Computed values

compound  space group  method  Drude plasma energy ħΩ_p [eV]  root-mean-square Fermi velocity [×10⁵ m/s]  interconnect figure of merit ρλ [×10⁻¹⁶ Ω m²]  min. plasma freq. [eV]  highest plasma frequency ωp in any direction [eV]  figure of merit ρλ along the optimal transport axis [×10⁻¹⁶ Ω m²]
TiCuAl  P-62m  DFT-r2SCAN  2.40  2.14  19.5  2.29  2.61  17.7
BaRu2Si2  I4/mmm  DFT-r2SCAN  2.97  4.72  27.7  2.49  3.19  24.4